Calculated properties

crystal	symmetry	method	Re(ε) at 633 nm	dielectric loss factor ε″ at 633 nm wavelength
CsCl-type CdO	-	DFT-r2SCAN	6.9	3.3
Pt3AuB	R-3m	DFT-r2SCAN	-6.5	14